{"compound": "LaGdAu2", "space_group": "Fm-3m", "method": "DFT-r2SCAN", "total spin moment [μB per formula unit]": 0.00}
{"compound": "Rh2Co2Hg2AlGa", "space_group": "P-4m2", "method": "SOGGA", "total spin moment [μB per formula unit]": 0.42}
{"compound": "RbCr(PO4)2", "space_group": "P-3", "method": "r2SCAN+U", "total spin moment [μB per formula unit]": 1.00}
{"compound": "LaPtAu", "space_group": "C2/m", "method": "r2SCAN+rVV10", "total spin moment [μB per formula unit]": 0.00}
{"compound": "MgSnGeO4", "space_group": "Pnma", "method": "DFT-PBEsol", "total spin moment [μB per formula unit]": 0.00}
{"compound": "La2TiO5", "space_group": "P21/c", "method": "DFT-PBEsol", "total spin moment [μB per formula unit]": 0.00}
{"compound": "ZrFe2In5", "space_group": "I4/mmm", "method": "DFT-PBEsol", "remark": "another spin order may be lower", "total spin moment [μB per formula unit]": 4.28}
{"compound": "NaInNb(PO4)3", "space_group": "R3c", "method": "DFT-r2SCAN", "total spin moment [μB per formula unit]": 0.00}